trigonal KScSSe (P3m1) was studied in hybrid DFT (HSE06), where its unit cell volume equals 107.5 Å³, its number of atoms in the cell equals 4 and its volume per atom equals 26.87 Å³. Ba2Ca(BO3)2 (C2/m) was studied in DFT (r2SCAN), where its unit cell volume equals 304.3 Å³ and its number of formula units Z equals 2. Within MACE-MPA-0 (machine-learned potential), TaNbC2 (Imma) is found to have a unit cell volume of 362.1 Å³ and a number of atoms in the cell of 32. trigonal Tl2SnSTe2 (P3m1) was studied in DFT (LDA), where its unit cell volume (Z = 1) equals 164.7 Å³. rhombohedral GaBi (R-3m) was studied in DFT (PBE), where its unit cell volume (hexagonal axes, 6 atoms) equals 161.4 Å³. cubic CsTe (Pm-3m) was studied in DFT (PBE), where its unit cell volume (2 atoms) equals 96.90 Å³. Within DFT (LDA), Si is found to have a unit cell volume (8 atoms) of 158.6 Å³ and a volume per atom of 19.82 Å³. Within DFT (r2SCAN), alpha-GaAsO4 is found to have a unit cell volume of 247.9 Å³ and a number of atoms in the cell of 18. TlIn3F10 (Pmma) was studied in DFT (r2SCAN), where its unit cell volume (28 atoms) equals 414.4 Å³. monoclinic Ta2WS5Se (Cm) was studied in rVV10, where its unit cell volume (Z = 2) equals 358.6 Å³. orthorhombic Hf2CN (Pmmn) was studied in DFT (PBEsol), where its unit cell volume (8 atoms) equals 94.73 Å³. Ta3Nb3C4N2 (Pm) was studied in DFT (r2SCAN), where its unit cell volume (12 atoms) equals 143.4 Å³. Within DFT (r2SCAN), orthorhombic NbIrPt (Imm2) is found to have a unit cell volume (Z = 2) of 93.66 Å³ and a volume per atom of 15.61 Å³. monoclinic HfTi2Ni3PdAs4 (Pm) was studied in DFT (r2SCAN), where its unit cell volume (11 atoms) equals 169.6 Å³ and its volume per atom equals 15.42 Å³. Within DFT (r2SCAN), monoclinic Ca2Pt2Al3 (C2/m) is found to have a unit cell volume of 282.7 Å³ and a number of atoms in the cell of 14. cubic SrZn2In (F-43m) was studied in PET-OMAD-S (machine-learned potential), where its unit cell volume equals 355.2 Å³ and its number of atoms in the cell equals 16.